Computed values

BaCoPtP₂ [I4̄m2, tetragonal] by SevenNet-l3i5 (machine-learned potential) => energy of formation -0.81 eV/atom
PtSeS on MoSe2 by r2SCAN+rVV10 => binding energy 16.3 meV/Å², spacing 3.39 Å, interface dipole 0.160 eV
SnSiSe4 [P-42c] by DFT-HSE06 => computed band gap 1.23 eV
AlGaAs₂/amorphous B₀.₇Sc₀.₃O₁.₅ interface by dielectric-dependent PBE0 (remark: a learned potential made the glass; this method failed its lab check) => computed insulator gap 8.234 eV